Calculated properties

Q: What does r2SCAN meta-GGA give for Sc6GeC (P2/m)?
A: The formation energy is -0.28 eV per atom.

Task: estimate the DFT (PBEsol) result for CuRh8 (I4/mmm).
Answer: formation energy 0.06 eV per atom

Q: What does HSE06+D3 give for Y2TeS2 (Immm)?
A: The formation energy is -2.14 eV per atom.

Task: estimate the DFT (PBEsol) result for Al2Mn3Si3O12 garnet.
Answer: formation energy -2.44 eV per atom
When Al2Mn3Si3O12 (Ia-3d) is measured, the formation enthalpy is -5693.6 kJ/mol, or -2.9505 eV/atom (spessartine, 298 K).

Q: What does r2SCAN meta-GGA give for Al4Ga (R-3m)?
A: The formation energy is 0.04 eV per atom.

Task: estimate the r2SCAN meta-GGA result for ThAl2Ba3O8 (P21/c).
Answer: formation energy -3.34 eV per atom

Task: estimate the r2SCAN meta-GGA result for InY2Ge (P21/m).
Answer: formation energy -0.81 eV per atom

Task: estimate the r2SCAN meta-GGA result for Pt2Mg4Ca (P42/mnm).
Answer: formation energy -0.68 eV per atom

Q: What does r2SCAN meta-GGA give for NiCoTi2Ge2 (Pmc21)?
A: The formation energy is -0.63 eV per atom.

Task: estimate the WC result for NiIrY2B2N2 (P-4m2) (remark: doubtful: it includes the strain energy of another functional's geometry).
Answer: formation energy -1.26 eV per atom

Task: estimate the r2SCAN meta-GGA result for Ga3Rh2La3 (P-62m).
Answer: formation energy -0.70 eV per atom

Q: What does r2SCAN meta-GGA give for Hg3STe2 (Imm2)?
A: The formation energy is -0.19 eV per atom.

Q: What does r2SCAN meta-GGA give for Ir4NiW5 (Pmma)?
A: The formation energy is -0.23 eV per atom.

Task: estimate the r2SCAN meta-GGA result for TaHf5As3 (Pnnm).
Answer: formation energy -0.86 eV per atom

Q: What does r²SCAN+rVV10 give for Co10NbTi (C2/m) (remark: doubtful: it includes the strain energy of another functional's geometry)?
A: The formation energy is -0.06 eV per atom.

Task: estimate the rev-vdW-DF2 result for W6SeS3 (Amm2) (remark: doubtful: it includes the strain energy of another functional's geometry).
Answer: formation energy -0.05 eV per atom

Task: estimate the rev-vdW-DF2 result for chalcopyrite ZnGeAs2 (I-42d).
Answer: formation energy -0.15 eV per atom
As measured, it has a formation enthalpy of -73.2 kJ/mol.

Task: estimate the SevenNet-l3i5 (machine-learned potential) result for CrIr5 (P-62m).
Answer: formation energy -0.17 eV per atom

Q: What does r2SCAN meta-GGA give for TiHfN (Cmmm)?
A: The formation energy is -1.39 eV per atom.

Task: estimate the RPA@r²SCAN result for Ta2SiP3 (P-4m2) (remark: doubtful: it includes the strain energy of another functional's geometry).
Answer: formation energy -0.61 eV per atom

Task: estimate the r2SCAN meta-GGA result for Ga3Pd4NiLa2 (P-4m2).
Answer: formation energy -0.74 eV per atom

Q: What does HSE06 hybrid DFT give for AlGaSc (P-6m2) (remark: doubtful: it includes the strain energy of another functional's geometry)?
A: The formation energy is -0.58 eV per atom.

Q: What does r2SCAN meta-GGA give for RhYLa2 (Cmcm)?
A: The formation energy is -0.43 eV per atom.

Task: estimate the r2SCAN meta-GGA result for LaYRhGe (Amm2).
Answer: formation energy -0.90 eV per atom